According to r²SCAN+D4, beryl (Be3Al2Si6O18) has a cell volume of 674.5 Å³, a number of formula units Z of 2 and a volume per atom of 11.63 Å³.